{"compound": "CsRbMg2As2", "space_group": "P4mm", "method": "r²SCAN", "unit cell volume [Å³]": 180.1, "number of formula units Z": 1}
{"compound": "FeBi", "space_group": "Cmcm", "method": "LDA", "remark": "not the ground state", "unit cell volume (Z = 4) [Å³]": 154.7}
{"compound": "HgBeS2", "space_group": "I-42d", "method": "HSE", "unit cell volume [Å³]": 306.1, "number of atoms in the cell": 16}
{"compound": "CaCuSi", "space_group": "P63/mmc", "method": "r²SCAN", "unit cell volume [Å³]": 120.5, "number of formula units Z": 2}